Calculated properties

## beta-LiUO6As [P-1]
r²SCAN results
unit cell volume (18 atoms): 261.0 Å³